Simulation summary

[DFT-r2SCAN] Pd5Mg (P-62m, no. 189), on the lattice of Pd5Zn: isotropically averaged Drude plasma energy = 3.959 eV, ħω_p,ab = 4.092 eV, Drude plasma energy ħω_p along the c axis = 3.677 eV, ⟨ρλ⟩ (orientational average) = 12.29 10⁻¹⁶ Ω m², ab-plane ρ × λ = 11.58 10⁻¹⁶ Ω m², product of resistivity and electron mean free path along the c direction = 13.99 10⁻¹⁶ Ω m²
[DFT-PBEsol] HfV4W (F-43m, no. 216): isotropically averaged Drude plasma energy = 2.983 eV, ⟨ρλ⟩ (orientational average) = 8.674 10⁻¹⁶ Ω m², Hill-averaged Poisson ratio = 0.421, longitudinal sound velocity v_l (polycrystalline) = 4.822 km s⁻¹, transverse acoustic velocity v_T in polycrystalline form = 1.780 km s⁻¹, Debye temperature from elastic wave velocities = 245.7 K
[DFT-PBEsol] CaAg2P (Cm, no. 8) (remark: doubtful: the differences between the cells may be largely numerical noise or rounding): isotropically averaged Drude plasma energy = 3.530 eV, ⟨ρλ⟩ (orientational average) = 20.04 10⁻¹⁶ Ω m²